Task: estimate the PET-OMat-S (machine-learned potential) result for LaAuGa [P63/mmc].
Answer: volume of the conventional unit cell 143.7 Å³, number of formula units Z 2 and volume per atom 23.94 Å³

Task: estimate the HISS result for TaRhPtCu [F$\bar{4}$3m, no. 216].
Answer: volume of the conventional unit cell 231.9 Å³ and number of formula units Z 4

Task: estimate the LDA result for NiGe [P2$_{1}$3, no. 198].
Answer: volume of the conventional unit cell (8 atoms) 98.19 Å³

Q: What does PBEsol give for AgPS [Pnma, no. 62]?
A: The volume of the conventional unit cell is 240.9 Å³, the number of formula units Z is 4 and the volume per atom is 20.07 Å³.